| Formula | Space group | Functional | Remark | Result |
|---|---|---|---|---|
| ML MoS₂ in contact with TiN(110) | - | r²SCAN+rVV10 | - | unrelaxed work of separation 1.33 J/m²; spacing 2.50 Å; work function of the contact 3.07 eV; change of vacuum level on adding the sheet 1.48 eV |
| trigonal Sn₂Se₃ | P3̄m1, trigonal | r²SCAN+rVV10 | - | energy of formation -0.43 eV per atom |
| Mo₃Si/BAs(001) | - | r²SCAN with HSE06 band edges | this method failed a lab check: a barrier's change between two contacts on one III–V crystal; this method failed a lab check: a barrier's change between two nitrides or other such compounds on Si or Ge | electron barrier 1.07 eV; hole barrier 0.69 eV |
| monoclinic TlHPO₃ | P2₁/c, monoclinic | DFT-HSE06 | - | net moment 0.00 μB per atom |